Task: estimate the r2SCAN+rVV10 result for MgHgSe2 in Pmn21.
Answer: electron DOS effective mass 0.13 m_e, CB effective density of states at 300 K 1.1e+18 cm⁻³, energy separation between the two lowest conduction bands 2.00 eV, effective mass of a hole (m*_h) 0.55 m_e, density of states effective mass of holes 1.3 m_e and VB effective density of states at 300 K 3.6e+19 cm⁻³

Q: What does r2SCAN+rVV10 give for C15H9BrClN2O3Re in P-1?
A: The electron DOS effective mass is 5.4 m_e, the CB effective density of states at 300 K is 3.1e+20 cm⁻³, the energy separation between the two lowest conduction bands is 0.02 eV, the effective mass of a hole (m*_h) is 31 m_e, the density of states effective mass of holes is 14 m_e and the VB effective density of states at 300 K is 1.3e+21 cm⁻³.